Simulation summary

Q: What does r2SCAN+rVV10 give for Bi2Se3 (space group P21/m)?
A: The Bi a-axis RMS displacement at 298 K is 0.148 Å, the b-axis RMS displacement of Bi at 298 K is 0.118 Å, the root-mean-square displacement of bismuth along the c axis at 298 K is 0.145 Å, the Se a-axis RMS displacement at 298 K is 0.132 Å, the b-axis RMS displacement of Se at 298 K is 0.111 Å and the root-mean-square displacement of selenium along the c axis at 298 K is 0.134 Å.

Task: estimate the HSE06 result for SnSTe (space group R-3m).
Answer: computed band gap E_g 0.00 eV